Computed values

crystal, symmetry, system, functional, remark, result
ScAsO4, Cmcm, "(112) surface, ending in O over O, from the bulk band edges", HSE06, -, E_vac − E_CBM 3.58 eV
amorphous Co75Y25, -, -, r2SCAN, a learned potential made the glass, harmonic phonon specific heat at 500 K 0.367 J/g·K; harmonic phonon specific heat at 600 K 0.370 J/g·K
Zn₈Pt, "I4/mmm, tetragonal", lattice parameters set to PtPd₈ values, r2SCAN, -, avg. NN distance rNN 2.751 Å; average distance from the Zn site to its 12 nearest neighbors 2.770 Å
HgAg₂SiSe₃Te, "Cm, monoclinic", +1.5% equibiaxial strain in (001), HSE06, -, theoretical lowest direct band-gap energy E_dir 0.799 eV; strain energy 1.787 meV atom⁻¹; average in-plane stress (σxx + σyy)/2 (tensile > 0) 0.699 GPa
Ca2Al(SO4)2ClF2·4H2O, I4/m, -, r2SCAN, -, second-order elastic constant C16 6.0 GPa
Cu₃FrSeS, "P3m1, trigonal", -, r2SCAN+SOC, -, valence-band spin splitting Δv 0.00 meV; energy separation of the spin-split conduction bands 0.00 meV; coefficient α of the linear-in-k spin splitting in the conduction band 0.12 eV Å
RuFe₃Zr₄, "P4/mmm, tetragonal", -, r2SCAN, "metallic, and in good metals electrons carry most of the heat", Pugh's ratio B/G 2.18; compressional wave velocity 5.39 km s⁻¹; transverse sound velocity 2.88 km s⁻¹; average speed of sound 3.22 km s⁻¹; θD 376 K; minimum phonon thermal conductivity 0.96 W/(m K)
Ni5PbGe, P4/mmm, on the lattice of Pt5PbGe, PBEsol, -, "elastic constant C33 52.97 GPa; elastic constant C44 18.01 GPa; Hill-averaged Poisson ratio 0.224; speed of sound (longitudinal, polycrystalline) 2.731 km s⁻¹; transverse acoustic velocity vT in polycrystalline form 1.629 km s⁻¹; elastic Debye temperature θD 210.3 K"